First-principles data

[r2SCAN+SOC] ZrGeTeSe3 (Cmc21), holes (remark: The undoped crystal's own electrons and holes change the coefficient by 10 μV/K or more up to 10¹⁸ per cm³ at 600 K and up to 10¹⁹ at 900 K, and the second set's often at heavier doping and lower temperature too. Those values hang on the gap, and on giving electrons and holes the same relaxation time. r2SCAN usually makes a gap too narrow. HSE06 gives these bands a gap of 0.86 eV): 900 K Seebeck coefficient when doped to 1e+18 carriers per cubic centimeter = 75 μV K⁻¹, 900 K Seebeck coefficient when doped to 1e+19 carriers per cubic centimeter = 303 μV K⁻¹, 900 K Seebeck coefficient when doped to 1e+20 carriers per cubic centimeter = 189 μV K⁻¹, 900 K Seebeck coefficient when doped to 1e+21 carriers per cubic centimeter = 64 μV K⁻¹
[r2SCAN+rVV10] K3SbI6 (P2_1/c, No. 14): energy above the hull (EAH) = 21 meV/atom, atomisation energy per atom = 2.58 eV per atom, crystallographic density Dx = 3.93 g/cm³, ΔHf (incl. SOC) = -1.137 eV per atom
[r2SCAN with HSE06 band edges] Ca5ZnO6 (C2/m, No. 12), V_Ca, Wyckoff position 2a at (0, 0, 0), chemical potentials most favourable to the defect (remark: further charges may be stable): formation energy in the +2 charge state with the Fermi level at the valence band maximum = 1.88 eV, formation energy in the +1 charge state with the Fermi level at the valence band maximum = 2.86 eV, formation energy in the 0 charge state with the Fermi level at the valence band maximum = 3.58 eV, formation energy in the -1 charge state with the Fermi level at the valence band maximum = 3.83 eV, formation energy in the -2 charge state with the Fermi level at the valence band maximum = 4.95 eV
[r2SCAN] SrRu2GeP (I4mm): wavelength of the dip in reflectivity = 650 nm, R_min at the reflectivity dip = 39 %
[GW (G0W0@r2SCAN)] luzonite-type In0.25Ga0.75P (P-43m, No. 215): calculated band gap = 2.2 eV
[r2SCAN] Ni3FeSe4 (P-43m, No. 215): ΔEf = -0.3 eV per atom
[r2SCAN+rVV10] Ca6S5Te (C2/m): mean atomic volume = 24 Å³/atom
[r2SCAN+rVV10 with HSE06 band edges] AlPS4 (P-42c, No. 112), F_S: emission linewidth at room temperature for hole capture by the -1 charge state = 0.54 eV